DFT results

At the r2SCAN+U shifted to the HSE06 gap level, RbNa2CeF6 (R3) shows a real part of the refractive index at 589 nm with the electric field perpendicular to c of 1.43 and a n (E ∥ c, λ = 589 nm) of 1.42.
According to r2SCAN+rVV10 shifted to the HSE06 gap, C4H10O2SSn (Pnma) has a RI at 589 nm (along a) of 1.72, a refractive index along the b axis at 589 nm of 1.68 and a n (E ∥ c, λ = 589 nm) of 1.72.
At the r2SCAN shifted to the HSE06 gap level, K2RuOF4 (Pbam) shows a RI at 589 nm (along a) of 1.60, a refractive index along the b axis at 589 nm of 1.58 and a n (E ∥ c, λ = 589 nm) of 3.86.
At the r2SCAN shifted to the HSE06 gap level, Ba2(O2)F2 (P2_1/c) shows a principal refractive index at 589 nm (24° from a) of 1.64, a RI at 589 nm (16° from the c axis) of 1.66 and a refractive index along the b axis at 589 nm of 1.72.
According to r2SCAN shifted to the HSE06 gap, AcInTeO6 (P-31c) has a real part of the refractive index at 589 nm with the electric field perpendicular to c of 1.88 and a n (E ∥ c, λ = 589 nm) of 1.86.
At the r2SCAN+U shifted to the HSE06 gap level, Zn2CrF6 (P2_1/c) shows a refractive index along the b axis at 589 nm of 1.52, a RI at 589 nm (13° from the c axis) of 1.54 and a principal refractive index at 589 nm (42° from a) of 1.56.
At the r2SCAN+rVV10 shifted to the HSE06 gap level, Rb2AuHCl6 (I4/mmm) shows a real part of the refractive index at 589 nm with the electric field perpendicular to c of 2.15 and a n (E ∥ c, λ = 589 nm) of 1.81.
According to r2SCAN+rVV10 shifted to the HSE06 gap, C12H13B2N (P-1) has a RI at 589 nm (along a) of 1.62, an index of refraction at 589 nm along a principal axis tilted 13° from b of 2.07 and a RI at 589 nm (close to the ab-plane normal) of 2.24.
According to r2SCAN+rVV10 shifted to the HSE06 gap, K2UTiTe4 (P2/m) has a refractive index along the b axis at 589 nm of 1.98, a RI at 589 nm (along a) of 1.95 and a refractive index n for 589 nm light polarised normal to (001) of 2.52.
According to r2SCAN+rVV10 shifted to the HSE06 gap, Rb2SnBr4 (Cmmm) has a RI at 589 nm (along a) of 1.83, a refractive index along the b axis at 589 nm of 1.86 and a n (E ∥ c, λ = 589 nm) of 1.89.
At the r2SCAN+rVV10 shifted to the HSE06 gap level, C2H8CaN8O6 (C2/c) shows a principal refractive index at 589 nm (5° from a) of 1.62, a refractive index along the b axis at 589 nm of 1.78 and a RI at 589 nm (close to the ab-plane normal) of 1.89.
According to r2SCAN shifted to the HSE06 gap, TiSn4O10 (P-1) has a principal refractive index at 589 nm (45° from a) of 2.03, a n (λ = 589 nm, E along another direction 45° from a) of 2.06 and a RI at 589 nm (45° from the c axis) of 2.16.
According to r2SCAN+rVV10 shifted to the HSE06 gap, In3AsSe3 (Pmn2_1) has a RI at 589 nm (along a) of 2.94, a refractive index along the b axis at 589 nm of 3.14 and a n (E ∥ c, λ = 589 nm) of 3.16.
According to r2SCAN+rVV10 shifted to the HSE06 gap, TlGeCl3 (P2_1/m) has a refractive index along the b axis at 589 nm of 2.10, a RI at 589 nm (24° from the c axis) of 2.11 and a principal refractive index at 589 nm (11° from a) of 2.17.
At the r2SCAN+rVV10 shifted to the HSE06 gap level, MgIn2Se4 (P-1) shows a principal refractive index at 589 nm (14° from a) of 2.76, an index of refraction at 589 nm along a principal axis tilted 14° from b of 2.79 and a RI at 589 nm (close to the ab-plane normal) of 2.94.
At the r2SCAN shifted to the HSE06 gap level, Rb2Cu2US4 (C2/m) shows a RI at 589 nm (close to the ab-plane normal) of 2.21, a principal refractive index at 589 nm (3° from a) of 2.63 and a refractive index along the b axis at 589 nm of 2.68.
According to r2SCAN+rVV10 shifted to the HSE06 gap, TlBiO2 (C2/c) has a refractive index along the b axis at 589 nm of 2.43, a principal refractive index at 589 nm (14° from a) of 2.59 and a RI at 589 nm (26° from the c axis) of 2.65.
At the r2SCAN+rVV10 shifted to the HSE06 gap level, Rb2PdP2 (Cmcm) shows a RI at 589 nm (along a) of 2.67, a refractive index along the b axis at 589 nm of 3.52 and a n (E ∥ c, λ = 589 nm) of 3.90.
At the r2SCAN+rVV10 shifted to the HSE06 gap level, PbGa2I2Br2 (C2/m) shows a principal refractive index at 589 nm (44° from a) of 2.54, a refractive index along the b axis at 589 nm of 2.74 and a RI at 589 nm (14° from the c axis) of 2.76.
At the r2SCAN+rVV10 shifted to the HSE06 gap level, RbPH2Cl8 (P-1) shows a principal refractive index at 589 nm (41° from a) of 1.76, an index of refraction at 589 nm along a principal axis tilted 29° from b of 1.77 and a RI at 589 nm (25° from the c axis) of 1.82.
According to r2SCAN shifted to the HSE06 gap, Ca2Zn(PO4)2·2H2O (P-1) has a principal refractive index at 589 nm (26° from a) of 1.66, a RI at 589 nm (23° from the c axis) of 1.67 and an index of refraction at 589 nm along a principal axis tilted 36° from b of 1.69.
At the r2SCAN shifted to the HSE06 gap level, Ca2GaRhO5 (Cmc2_1) shows a RI at 589 nm (along a) of 2.28, a refractive index along the b axis at 589 nm of 2.17 and a n (E ∥ c, λ = 589 nm) of 2.09.
At the r2SCAN shifted to the HSE06 gap level, LiAg2PS4 (I-4) shows a real part of the refractive index at 589 nm with the electric field perpendicular to c of 2.48 and a n (E ∥ c, λ = 589 nm) of 2.41.
At the r2SCAN shifted to the HSE06 gap + spin-orbit coupling level, Pb4CdTe5 (I4/mmm) shows a real part of the refractive index at 589 nm with the electric field perpendicular to c of 5.29 and a n (E ∥ c, λ = 589 nm) of 3.80.